metallic rhodium was studied in GGA-PBE, where its unit-cell volume (4 atoms) equals 56.29 Å³.
LiTiIr₂ (Fm-3m) was studied in GGA-PBEsol, where its unit-cell volume (16 atoms) equals 212.1 Å³ and its volume per atom equals 13.26 Å³.
Li₂PtSb (F-43m) was studied in DFT-LDA, where its unit-cell volume (16 atoms) equals 240.1 Å³.
Within HSE, Cs(H₂S)(SeH) (Pnma) is found to have a unit-cell volume (24 atoms) of 585.6 Å³.
Rh₃NiAl₄ (P4/mmm) was studied in MS2, where its unit-cell volume (Z = 1) equals 102.6 Å³.
Within PET-OMat-S (machine-learned potential), BeTiIrAl (F-43m) is found to have a unit-cell volume (16 atoms) of 216.1 Å³.
Within HISS, Sc₂FeGaC (P4/mmm) is found to have a unit-cell volume of 73.23 Å³ and a number of formula units Z of 1.
Nb₃As₃IBr₂ (Cm) was studied in GGA-PBE, where its unit-cell volume (18 atoms) equals 430.1 Å³.
CdSnPAs (I2₁2₁2₁) was studied in r²SCAN, where its unit-cell volume equals 430.1 Å³ and its number of formula units Z equals 4.
Zr₅Se₄ (I4/m) was studied in r²SCAN, where its unit-cell volume equals 400.1 Å³ and its number of atoms in the cell equals 18.
LaAc3Sb2 (P-4m2) was studied in r²SCAN, where its unit-cell volume (Z = 1) equals 222.4 Å³.
Within PBEsol+U, CmCl₃ (P6₃/m) is found to have a unit-cell volume (8 atoms) of 194.5 Å³.
Within SevenNet-l3i5 (machine-learned potential), Rb₃SbF₆ (R3) is found to have a unit-cell volume (hexagonal axes) of 661.0 Å³ and a number of atoms in the cell of 30.
CoPt₁₂Rh₃ (P4/mmm) was studied in GGA-PBEsol, where its unit-cell volume equals 231.7 Å³ and its number of formula units Z equals 1.
Within r²SCAN, Ti₂CoSi₂ (C2/m) is found to have a unit-cell volume of 275.6 Å³ and a number of atoms in the cell of 20.
ordered Ba₀.₅Ca₀.₅Mg₂Bi₂ (P-3m1) was studied in r²SCAN, where its unit-cell volume (10 atoms) equals 321.8 Å³.